First-principles data

We ran r2SCAN+rVV10 on BaN8Si6 in No. 44 and found that its unit cell volume (30 atoms) is 357.6 Å³ and its volume per atom is 11.92 Å³.
We ran r2SCAN meta-GGA on Au5Pd in No. 65 and found that its unit cell volume (Z = 2) is 204.7 Å³.
We ran GGA-PBEsol on Ge3W2 in No. 12 and found that its unit cell volume (20 atoms) is 335.2 Å³ and its volume per atom is 16.76 Å³.
We ran r2SCAN meta-GGA on B16Hg2V9 in No. 164 and found that its unit cell volume is 242.2 Å³, its number of atoms in the cell is 27 and its volume per atom is 8.970 Å³.
We ran r2SCAN meta-GGA on Al2HfSc4 in No. 166 and found that its unit cell volume (hexagonal axes, Z = 3) is 449.6 Å³.
When Al2Cr2O9Y2 in No. 55 is calculated with PBE+U, the unit cell volume is 374.4 Å³ and the number of formula units Z is 2.
When Au2MgSi2Sr in No. 164 is calculated with r2SCAN+SOC, the unit cell volume is 121.0 Å³, the number of formula units Z is 1 and the volume per atom is 20.16 Å³.
When CdCu2O2 in No. 141 is calculated with HSE06 hybrid DFT, the unit cell volume (Z = 4) is 264.8 Å³.
When Eu2SbI in R-3m is calculated with r2SCAN+rVV10, the unit cell volume (hexagonal axes) is 433.3 Å³, the number of atoms in the cell is 12 and the volume per atom is 36.11 Å³.
We ran PBE+U on F12Fe3MgNa4 in No. 229 and found that its unit cell volume (40 atoms) is 543.6 Å³ and its volume per atom is 13.59 Å³.
We ran HISS on Mg8SeTe7 in Pmm2 and found that its unit cell volume is 520.7 Å³, its number of formula units Z is 1 and its volume per atom is 32.55 Å³.
We ran r2SCAN meta-GGA on Ge2LiNi in No. 55 and found that its unit cell volume (Z = 12) is 680.6 Å³.